Computed values

Q: What does PBEsol+DMFT give for intermetallic MnCo2PdNi4 (Pmmm)?
A: The maximum dynamically screened moment of a d shell in the paramagnetic state is 3.191 Bohr magnetons and the largest equal-time local magnetic moment of any d shell is 3.446 Bohr magnetons.

Task: estimate the PBEsol+DMFT result for intermetallic ZrCrAl6 (P4/mmm).
Answer: maximum dynamically screened moment of a d shell in the paramagnetic state 1.833 Bohr magnetons and largest equal-time local magnetic moment of any d shell 2.599 Bohr magnetons

Task: estimate the PBEsol+DMFT result for Co substituting for Mg in MgAl2O4 (Cmcm) (1 in 6).
Answer: maximum dynamically screened moment of a d shell in the paramagnetic state 2.884 Bohr magnetons and largest equal-time local magnetic moment of any d shell 2.905 Bohr magnetons

Task: estimate the PBEsol+DMFT result for MoPt3Se2Te6 (P3m1).
Answer: maximum dynamically screened moment of a d shell in the paramagnetic state 0.062 Bohr magnetons, largest equal-time local magnetic moment of any d shell 1.815 Bohr magnetons and mass enhancement m*/m 1.007

Task: estimate the PBEsol+DMFT result for rhodium copper telluride (RhCuTe4) (P2/m).
Answer: maximum dynamically screened moment of a d shell in the paramagnetic state 0.043 Bohr magnetons, largest equal-time local magnetic moment of any d shell 1.144 Bohr magnetons and mass enhancement m*/m 1.020

Q: What does PBEsol+DMFT give for Fe5B2Si (I4/mcm)?
A: The maximum dynamically screened moment of a d shell in the paramagnetic state is 1.139 Bohr magnetons, the largest equal-time local magnetic moment of any d shell is 2.028 Bohr magnetons and the mass enhancement m*/m is 2.595.

Task: estimate the PBEsol+DMFT result for zirconium titanium fluoride (ZrTiF6) (R-3m).
Answer: maximum dynamically screened moment of a d shell in the paramagnetic state 1.940 Bohr magnetons and largest equal-time local magnetic moment of any d shell 2.003 Bohr magnetons

Q: What does PBEsol+DMFT give for Cd substituting for In in D019 Ti3In (P63/mmc) (1 in 6)?
A: The maximum dynamically screened moment of a d shell in the paramagnetic state is 0.287 Bohr magnetons and the largest equal-time local magnetic moment of any d shell is 1.708 Bohr magnetons.